{"compound": "MgV2O6", "space_group": "No. 38", "method": "r²SCAN", "refractive indices for light polarised (along a)": 2.118, "refractive indices for light polarised (along b)": 1.646, "refractive indices for light polarised (along c)": 1.717}
{"compound": "Cd3ZnTe4", "space_group": "No. 121", "method": "r²SCAN", "refractive indices for light polarised (across c)": 2.760, "refractive indices for light polarised (along c)": 2.750}